Calculated properties

| Crystal | Space group | Theory | Result |
|---|---|---|---|
| Nb2WCN2 | Amm2 | HSE12+SOC | unit cell volume 126.8 Å³; number of atoms in the cell 12 |
| C11H8N2 | P-1 | r2SCAN+rVV10 | unit cell volume 414.1 Å³; number of formula units Z 2 |
| Ga6AsN5 | P31m | PW91 | unit cell volume (Z = 1) 163.4 Å³ |
| rutile PbO2 | - | vdW-DF-cx | unit cell volume 86.10 Å³; number of formula units Z 2; volume per atom 14.35 Å³ |